DFT results

Task: estimate the DD-RSH-CAM result for a native lanthanum interstitial (La_i) in La6WO12 (space group R-3).
Answer: (3+/2+) thermodynamic transition level above the valence band edge 3.55 eV and (3+/2+) thermodynamic transition level below the conduction band edge 2.13 eV

Q: What does HSE give for lithium incorporated on the calcium sublattice (Li_Ca) in Ca4NiO6 (space group R-3c) (site 6a at 0 0 0.25)?
A: The (+/-) thermodynamic transition level above the valence band edge is 0.83 eV and the (+/-) thermodynamic transition level below the conduction band edge is 2.21 eV.

Task: estimate the r²SCAN result for a calcium–vacancy defect pair (Ca_Al–v_Al) in w-AlN (remark: Ca_Al–v_Al(+1) can rearrange into a lower defect; the host may rearrange around Ca_Al–v_Al(+1); the host may rearrange around Ca_Al–v_Al(0); Ca_Al–v_Al can rearrange into a lower defect).
Answer: (+/0) thermodynamic transition level above the valence band edge 0.90 eV

Q: What does HSE give for a copper interstitial defect (Cu_i) in Ca4(CN2)N2 (space group Pnma)?
A: The (+/-) thermodynamic transition level above the valence band edge is 2.22 eV, the (+/-) thermodynamic transition level below the conduction band edge is 0.57 eV, the (-/3-) thermodynamic transition level above the valence band edge is 2.63 eV and the (-/3-) thermodynamic transition level below the conduction band edge is 0.16 eV.

Task: estimate the HSE result for Pb on Bi's site in Ca2BiVO6 (space group Cmc21).
Answer: (+/0) thermodynamic transition level above the valence band edge 0.96 eV, (+/0) thermodynamic transition level below the conduction band edge 3.24 eV, (0/-) thermodynamic transition level above the valence band edge 1.23 eV and (0/-) thermodynamic transition level below the conduction band edge 2.97 eV

Q: What does HSE give for Si on Al's site in AlAsO4 (space group P3121)?
A: The (+/-) thermodynamic transition level above the valence band edge is 5.17 eV and the (+/-) thermodynamic transition level below the conduction band edge is 1.11 eV.

Task: estimate the HSE result for a native germanium interstitial (Ge_i) in Ca2Ge3O8 (space group C2/m) (remark: further charges may be stable).
Answer: (4+/2+) thermodynamic transition level above the valence band edge 2.99 eV, (4+/2+) thermodynamic transition level below the conduction band edge 2.07 eV, (2+/+) thermodynamic transition level above the valence band edge 3.53 eV, (2+/+) thermodynamic transition level below the conduction band edge 1.52 eV, (+/2-) thermodynamic transition level above the valence band edge 4.24 eV and (+/2-) thermodynamic transition level below the conduction band edge 0.82 eV

Q: What does HSE give for interstitial O in K2Ge(IO3)6 (space group R-3)?
A: The (0/2-) thermodynamic transition level above the valence band edge is 2.32 eV and the (0/2-) thermodynamic transition level below the conduction band edge is 2.20 eV.

Q: What does HSE give for aluminum incorporated on the zirconium sublattice (Al_Zr) in Pb5ZrTi4O15 (space group Cmm2) (remark: further charges may be stable)?
A: The (0/-) thermodynamic transition level above the valence band edge is 0.01 eV and the (0/-) thermodynamic transition level below the conduction band edge is 3.19 eV.

Q: What does r²SCAN give for a silicon–vacancy defect pair (Si_Hf–v_O) in monoclinic HfO2 (space group P21/c)?
A: The (2+/0) thermodynamic transition level above the valence band edge is 3.25 eV, the (0/-) thermodynamic transition level above the valence band edge is 3.70 eV and the (-/2-) thermodynamic transition level above the valence band edge is 4.45 eV.

Task: estimate the r²SCAN+rVV10 with HSE06 band edges result for a native tellurium interstitial (Te_i) in YAgTe2 (space group P-421m).
Answer: (0/-) thermodynamic transition level above the valence band edge 1.12 eV, (0/-) thermodynamic transition level below the conduction band edge 0.32 eV, (-/2-) thermodynamic transition level above the valence band edge 1.42 eV and (-/2-) thermodynamic transition level below the conduction band edge 0.02 eV

Task: estimate the r²SCAN with HSE06 band edges result for O vacancy in Lu2Si2O7 (space group C2/m) (site 2c at 0 0 0.5) (remark: further charges may be stable).
Answer: (2+/0) thermodynamic transition level above the valence band edge 3.87 eV and (2+/0) thermodynamic transition level below the conduction band edge 2.67 eV

Q: What does r²SCAN with HSE06 band edges give for germanium incorporated on the arsenic sublattice (Ge_As) in nowackiite (Cu6Zn3As4S12) (site 3a at 0 0 0.31)?
A: The (0/-) thermodynamic transition level above the valence band edge is 0.07 eV and the (0/-) thermodynamic transition level below the conduction band edge is 1.57 eV.

Q: What does r²SCAN with HSE06 band edges give for silicon incorporated on the gallium sublattice (Si_Ga) in RuGa2 (space group Fddd)?
A: The (+/0) thermodynamic transition level above the valence band edge is 0.58 eV and the (+/0) thermodynamic transition level below the conduction band edge is 0.01 eV.

Task: estimate the PBE0 result for Ga on Zr's site next to Sr on Zr's site in monoclinic ZrO2 (space group P21/c) (remark: the host may rearrange around Ga_Zr–Sr_Zr(-1)).
Answer: (-/3-) thermodynamic transition level above the valence band edge 2.32 eV

Q: What does r²SCAN+rVV10 with HSE06 band edges give for sulfur incorporated on the phosphorus sublattice (S_P) in Sr3P4 (space group Fdd2) (site 16b at 0.09 0.17 0.99)?
A: The (+/0) thermodynamic transition level above the valence band edge is 0.55 eV, the (+/0) thermodynamic transition level below the conduction band edge is 0.95 eV, the (0/-) thermodynamic transition level above the valence band edge is 0.94 eV and the (0/-) thermodynamic transition level below the conduction band edge is 0.56 eV.

Q: What does HSE give for a lithium interstitial defect (Li_i) in corundum-type Ga2O3?
A: The (+/0) thermodynamic transition level above the valence band edge is 4.60 eV and the (+/0) thermodynamic transition level below the conduction band edge is 0.02 eV.

Task: estimate the HSE result for a missing gallium atom (v_Ga) in GaAl2Sb3 (space group Cc) (remark: further charges may be stable).
Answer: (+/-) thermodynamic transition level above the valence band edge 0.30 eV and (+/-) thermodynamic transition level below the conduction band edge 1.29 eV

Task: estimate the r²SCAN+rVV10 with HSE06 band edges result for N on Se's site in MgZnSe2 (space group Pmn21) (site 2a at 0 0.87 0.24) (remark: further charges may be stable).
Answer: (0/-) thermodynamic transition level above the valence band edge 0.47 eV and (0/-) thermodynamic transition level below the conduction band edge 2.51 eV

Task: estimate the HSE result for nitrogen incorporated on the selenium sublattice (N_Se) in Sn2P2Se6 (space group P21/c) (site 4e at 0.29 0.7 0.96) (remark: further charges may be stable).
Answer: (0/-) thermodynamic transition level above the valence band edge 0.07 eV and (0/-) thermodynamic transition level below the conduction band edge 1.64 eV

Task: estimate the r²SCAN+rVV10 with HSE06 band edges result for Al on Zn's site in AgCuZnSnTe4 (space group I-4).
Answer: (+/0) thermodynamic transition level above the valence band edge 0.43 eV and (+/0) thermodynamic transition level below the conduction band edge 0.01 eV

Q: What does r²SCAN with HSE06 band edges give for a missing boron atom (v_B) in Sr7Zr(BO3)6 (space group R-3)?
A: The (-/3-) thermodynamic transition level above the valence band edge is 3.19 eV and the (-/3-) thermodynamic transition level below the conduction band edge is 2.67 eV.

Task: estimate the r²SCAN with HSE06 band edges result for interstitial Cr in K3MnCrO8 (space group R3m) (remark: further charges may be stable).
Answer: (2+/+) thermodynamic transition level above the valence band edge 0.58 eV and (2+/+) thermodynamic transition level below the conduction band edge 1.46 eV

Q: What does DD-RSH-CAM give for a missing sulfur atom (v_S) in Ag2MgSnS4 (space group I-4) (remark: further charges may be stable)?
A: The (2+/+) thermodynamic transition level above the valence band edge is 0.83 eV, the (2+/+) thermodynamic transition level below the conduction band edge is 1.71 eV, the (+/0) thermodynamic transition level above the valence band edge is 0.92 eV and the (+/0) thermodynamic transition level below the conduction band edge is 1.62 eV.